Simulation summary

formula & symmetry & system & functional & index of refraction at λ = 589 nm (if hν is below the direct bandgap) & refractive-index anisotropy Δn at 589 nm (when below the direct energy gap) \\
\hline
Al4Ge2O8(OH)F3 & Pc & gap: HSE06, wavelength: 589, thickness: 500 & r2SCAN with independent particles and HSE06's gap, at 589 nm & 1.66 & 0.007 \\